First-principles data

Ba10Y5Cu15O34 [P-1] was studied in DFT (r2SCAN), where its energy above hull equals 10 meV/atom, its cohesive energy equals 5.13 eV/atom, its states at Fermi level equals 0.13 per eV per atom, its unenhanced Sommerfeld coefficient equals 20.5 mJ/(mol K²) and its density equals 6.34 g/cm³. antiperovskite AlLa3C was studied in DFT (r2SCAN), where its energy above hull equals 37 meV/atom, its cohesive energy equals 4.88 eV/atom, its states at Fermi level equals 0.62 per eV per atom, its unenhanced Sommerfeld coefficient equals 7.30 mJ/(mol K²) and its density equals 5.32 g/cm³.